First-principles data

Within r2SCAN, Sb2Se2S (space group P21/m, monoclinic) is found to have a unit-cell volume of 284.5 Å³ and a number of formula units Z of 2.